Computed values

Formula & Space group & System & Theory & Remark & Emission width at 300 K (hole capture at charge 0) [eV] \\
\hline
MgTi$_{2}$O$_{2}$(PO$_{4}$)$_{2}$ & P2$_{1}$/c & $\mathrm{Er_{Mg}}$ center & r2SCAN with HSE06 band edges & further charges may be stable & 0.73 \\